Calculated properties

compound & symmetry & functional & lowest photon energy with direct absorption coefficient α$_{dir}$ ≥ 1 μm⁻¹ [eV] & theoretical optical absorption onset relative to E$_g$ [eV] & lowest photon energy with direct absorption coefficient α$_{dir}$ ≥ 10 μm⁻¹ [eV] & α$_{dir}$(589 nm) [per μm] & ideal solar cell efficiency for a 0.5 μm thick absorber with direct absorption only [%] \\
\hline
monoclinic ThAs$_8$O$_{18}$ & C2/c & r2SCAN shifted to the HSE06 gap & 5.60 & 0.11 & 5.99 & 0.00 & 0.0 \\